DFT results

* NiSi₂–CdSe(101̄0) interface: r2SCAN interfacial energy 0.99 J/m²